Simulation summary

Crystal  Space group  Theory  Remark  E_f [eV per atom]
Cu2PtNiAl4  Fmm2  DFT (LDA)  doubtful: it includes the strain energy of another functional's geometry  -0.56
Sc3Au2Sn  Cmmm  DFT (r2SCAN)  -  -0.75
LaPdP  I41md  DFT (r2SCAN)  -  -1.42
Hf2Ru  P4/mmm  PET-OMAD-S (machine-learned potential)  -  -0.48
Y4FeAl  C2/m  DFT (r2SCAN)  -  -0.08
Ba2AuTlO4  P4/mmm  DFT (r2SCAN)  -  -1.75
Ca2Pd3Si  R-3m  DFT-PBEsol  -  -0.83
TiRuSn  Pnma  DFT (r2SCAN)  -  -0.41